formula & space group & functional & result \\
\hline
PdCs2I2Cl4 & I4/mmm, no. 139 & r²SCAN+rVV10 & electrons per atom (filled shells, Cl 3p) 5.5; band centre from the valence band top (filled shells, Cl 3p) -2.27 eV \\
SnCu2S2 & Pm, no. 6 & r2SCAN & electrons per atom (filled shells, Cu 3d) 9.7; band centre from the valence band top (filled shells, Cu 3d) -2.37 eV; electrons per atom (filled shells, Sn 5s) 1.9; band centre from the valence band top (filled shells, Sn 5s) -6.20 eV; electrons per atom (filled shells, Sn 5p) 1.7; electrons per atom (filled shells, S 3p) 4.8 \\
AlGa2Pt4La & R-3m, no. 166 & r2SCAN & electrons per atom (filled shells, Ga 4s) 1.1; band centre from the Fermi level (filled shells, Ga 4s) -7.37 eV; electrons per atom (filled shells, Ga 4p) 2.2; band centre from the Fermi level (filled shells, Ga 4p) -3.94 eV; electrons per atom (filled shells, Al 3p) 2.1; band centre from the Fermi level (filled shells, Al 3p) -5.36 eV \\
Na3PaGe2S6 & C2/m & r2SCAN & electrons per atom (filled shells, Pa 6d) 2.8; electrons per atom (filled shells, Pa 5f) 1.6; band centre from the valence band top (filled shells, Pa 5f) -1.66 eV; electrons per atom (filled shells, Ge 4s) 1.9; band centre from the valence band top (filled shells, Ge 4s) -5.92 eV; electrons per atom (filled shells, Ge 4p) 1.7 \\
La2Mn3Si5 & P-1 & r2SCAN & electrons per atom (filled shells, La 5d) 2.4; band centre from the Fermi level (filled shells, La 5d) -2.86 eV; electrons per atom (filled shells, La 4f) 0.2; band centre from the Fermi level (filled shells, La 4f) -1.86 eV; electrons per atom (filled shells, Mn 3d) 5.7; band centre from the Fermi level (filled shells, Mn 3d) -2.65 eV \\
C5H4N2O5Pb & P2_1/c, no. 14 & r²SCAN+rVV10 & electrons per atom (filled shells, O 2p) 4.8; band centre from the valence band top (filled shells, O 2p) -3.22 eV; electrons per atom (filled shells, N 2p) 3.6; band centre from the valence band top (filled shells, N 2p) -5.11 eV; electrons per atom (filled shells, H 1s) 0.5; band centre from the valence band top (filled shells, H 1s) -7.33 eV \\
Pd3ZrGe2 & Pmc2_1, no. 26 & r2SCAN & electrons per atom (filled shells, Ge 4p) 2.9; band centre from the Fermi level (filled shells, Ge 4p) -3.76 eV \\
PdMgNa2H6 & P4/mmm, no. 123 & r2SCAN & electrons per atom (filled shells, Pd 4d) 9.2; band centre from the Fermi level (filled shells, Pd 4d) -4.33 eV; electrons per atom (filled shells, H 1s) 1.5; band centre from the Fermi level (filled shells, H 1s) -5.26 eV \\
PbZn2B2O6 & Pccn, no. 56 & r2SCAN & electrons per atom (filled shells, B 2p) 1.0; band centre from the valence band top (filled shells, B 2p) -4.67 eV; electrons per atom (filled shells, O 2p) 5.1; band centre from the valence band top (filled shells, O 2p) -3.18 eV \\
Y2MgRu2 & C2/c & r2SCAN & electrons per atom (filled shells, Y 4d) 2.0; band centre from the Fermi level (filled shells, Y 4d) -1.89 eV; electrons per atom (filled shells, Ru 4d) 7.6; band centre from the Fermi level (filled shells, Ru 4d) -1.92 eV \\
CdZn2B2O6 & P1, no. 1 & r2SCAN & electrons per atom (filled shells, O 2p) 5.1; band centre from the valence band top (filled shells, O 2p) -3.25 eV \\
K2B2S7 & C2/c, no. 15 & r2SCAN & electrons per atom (filled shells, K 3p) 6.0; band centre from the valence band top (filled shells, K 3p) -13.14 eV; electrons per atom (filled shells, B 2p) 2.3; electrons per atom (filled shells, S 3p) 4.4; band centre from the valence band top (filled shells, S 3p) -2.88 eV \\